Simulation summary

## Pm-3m AuZn(110) on Imma Zn2SnO4(100) [spinel (110)]
r2SCAN+rVV10 results
smallest cross-interface atomic separation: 1.91 Å
interface dipole (ID): 0.29 eV

## cubic Ag(110)/orthorhombic Sr2Ta2O7(010) stack
r2SCAN+rVV10 results
smallest cross-interface atomic separation: 2.45 Å
interface dipole (ID): 0.676 eV

## P63/mmc Ru(10-11) on I41/amd ZrSiO4(110)
r2SCAN+rVV10 results
smallest cross-interface atomic separation: 2.04 Å
interface dipole (ID): 0.09 eV

## P3121 AlPO4(10-10) on P3221 SiO2(10-10)
r2SCAN+rVV10 results
smallest cross-interface atomic separation: 1.67 Å

## hexagonal SrAg5(0001)/tetragonal InGaP2(100) [zincblende (110)] stack
r2SCAN+rVV10 results
smallest cross-interface atomic separation: 2.65 Å
interface dipole (ID): -0.90 eV

## cubic ZrC(100)/rhombohedral GeTe(11-20) stack
r2SCAN+rVV10 results
smallest cross-interface atomic separation: 1.97 Å
interface dipole (ID): -0.71 eV

## hexagonal C(0001)/tetragonal NbP(001) stack
r2SCAN+rVV10 results
smallest cross-interface atomic separation: 2.34 Å

## W(111) [Pm-3n]/cubic Cs2SnCl6(111) stack
r2SCAN+rVV10 results
smallest cross-interface atomic separation: 2.49 Å
interface dipole (ID): 0.62 eV

## cubic CuAu3(100)/cubic GaSb(100) stack
r2SCAN+rVV10 results
smallest cross-interface atomic separation: 2.54 Å
interface dipole (ID): 0.79 eV

## tetragonal Ta2Se(001)/cubic ZnTe(110) stack
r2SCAN+rVV10 results
smallest cross-interface atomic separation: 3.66 Å
interface dipole (ID): -0.0784 eV

## cubic Nb(110)/orthorhombic MgNb2O6(100) stack
r2SCAN+rVV10 results
smallest cross-interface atomic separation: 1.96 Å
interface dipole (ID): 2.35 eV

## trigonal PtSe2(0001)/monoclinic Cu2GeS3(010) stack
r2SCAN+rVV10 results
smallest cross-interface atomic separation: 3.20 Å
interface dipole (ID): -0.00416 eV

## orthorhombic HfSi(001)/trigonal CaCd2As2(0001) stack
r2SCAN+rVV10 results
smallest cross-interface atomic separation: 2.57 Å
interface dipole (ID): -0.02 eV

## hexagonal TaB2(10-12)/cubic SnTe(100) stack
r2SCAN+rVV10 results
smallest cross-interface atomic separation: 2.89 Å
interface dipole (ID): -0.21 eV

## tetragonal IrO2(110)/orthorhombic CaPtO3(011) stack
r2SCAN+rVV10 results
smallest cross-interface atomic separation: 2.04 Å
interface dipole (ID): -0.230 eV

## monoclinic Ir4Si5(100)/hexagonal MoTe2(0001) stack
r2SCAN+rVV10 results
smallest cross-interface atomic separation: 2.59 Å
interface dipole (ID): 0.52 eV

## cubic Mo3Ga(100)/orthorhombic ZrO2(100) stack
r2SCAN+rVV10 results
smallest cross-interface atomic separation: 2.02 Å
interface dipole (ID): -0.63 eV

## hexagonal Co(0001)/orthorhombic BaNb2O6(001) stack
r2SCAN+rVV10 results
smallest cross-interface atomic separation: 1.93 Å
interface dipole (ID): 0.401 eV

## Pnma HfSi(110) on I4/mcm AgAuF4(110)
r2SCAN+rVV10 results
smallest cross-interface atomic separation: 1.68 Å
interface dipole (ID): -1.88 eV

## tetragonal PdHg(101)/orthorhombic SrSnO3(010) stack
r2SCAN+rVV10 results
smallest cross-interface atomic separation: 2.31 Å
interface dipole (ID): 0.16 eV

## Fm-3m Al(111) on Pnna GeAsSe(001), fit 2
r2SCAN+rVV10 results
smallest cross-interface atomic separation: 2.45 Å
interface dipole (ID): -0.520 eV

## cubic Fe(110)/rhombohedral KNdTe2(0001) stack
r2SCAN+rVV10 results
smallest cross-interface atomic separation: 3.39 Å
interface dipole (ID): 2.67 eV

## tetragonal IrO2(100)/cubic AlAs(110) stack
r2SCAN+rVV10 results
smallest cross-interface atomic separation: 1.74 Å
interface dipole (ID): 1.19 eV

## trigonal AlPO4(0001)/rhombohedral Sr3V2O8(0001) stack
r2SCAN+rVV10 results
smallest cross-interface atomic separation: 1.77 Å

## F-43m SiC(110) on Pn-3m Cu2O(110)
r2SCAN+rVV10 results
smallest cross-interface atomic separation: 1.71 Å

## cubic YP(100)/cubic MgO(100) stack, coincidence cell 2
r2SCAN+rVV10 results
smallest cross-interface atomic separation: 2.56 Å
interface dipole (ID): 1.40 eV

## cubic Ge(111)/trigonal CaZn2As2(0001) stack
r2SCAN+rVV10 results
smallest cross-interface atomic separation: 2.48 Å

## trigonal V6C5(0001)/orthorhombic ScAlO3(110) stack
r2SCAN+rVV10 results
smallest cross-interface atomic separation: 1.95 Å
interface dipole (ID): 0.63 eV

## cubic Al(100)/hexagonal YInO3(10-10) stack
r2SCAN+rVV10 results
smallest cross-interface atomic separation: 1.79 Å
interface dipole (ID): 1.42 eV

## cubic CoSi2(111)/hexagonal ScAl3C3(0001) stack
r2SCAN+rVV10 results
smallest cross-interface atomic separation: 2.78 Å
interface dipole (ID): 2.73 eV

## cubic HfC(100)/tetragonal CaHBr(001) stack
r2SCAN+rVV10 results
smallest cross-interface atomic separation: 3.47 Å
interface dipole (ID): 0.38 eV

## monoclinic B4C(010)/orthorhombic SiSe2(100) stack
r2SCAN+rVV10 results
smallest cross-interface atomic separation: 1.97 Å